Calculations on V₂Mo₃Cr₄(101̄0) in P3̄m1, trigonal (10.9 Å thick film) with DFT (r2SCAN) yield a work function of 4.05 eV. Calculations on Sc₆FeRu₈Sn₃ in Cm, monoclinic (middle dopant pair) with DFT (r2SCAN) yield a density of states within about 0.4 eV of the Fermi level of 0.562 states/eV per atom, a spin polarisation near the Fermi level of -7.82 %, a net spin moment of the cell of 4.777 μB and a largest spin moment on one atom of 2.817 μB. Calculations on Ru on the In site in chalcopyrite copper indium selenide (site fraction 1/8) with DFT (r2SCAN) yield a net spin moment of the cell of 1 μB and a largest spin moment on one atom of 0.859 μB. Calculations on Sc₂Mn₂Ga₂C in C2/m, monoclinic (under 20 GPa pressure) with DFT (LDA) yield a density of states within about 0.2 eV of the Fermi level of 0.520 states/eV per atom. Calculations on K solute in Au with DFT (r2SCAN) yield a slope of the stacking-fault energy of -3.348 mJ/m² per at.%, a stacking-fault energy of the pure metal of 32.428 mJ/m² and a volume added per dissolved atom of 11.055 Å³. With full matrix elements in PBEsol, on HSE06's bands, we obtain for Nb₃SBr₄Cl₃ in P3m1, trigonal (carriers: electrons) an electron mobility from full matrix elements of 2 cm²/(V s). Calculations on Nb4MoSb4 in I4/m with DFT (r2SCAN) yield a colour CIELAB (L*) of 75, a colour CIELAB (a*) of 2, a colour CIELAB (b*) of 1 and a colour CIELAB (C*) of 2. Calculations on R3̄c CaCO₃(101̄4) on top of Pna2₁ ZnSiN₂(010) with r2SCAN+rVV10 yield a work of separation of 1.17 J/m², a shortest distance across of 1.74 Å and an interface dipole of -1.34 eV.